Compound & Space group & System & Functional & γ_surf [J/m²] \\
\hline
ordered Sn0.25Ge0.5Si0.25 & I-42d & (101) slab & r2SCAN meta-GGA & 1.07 \\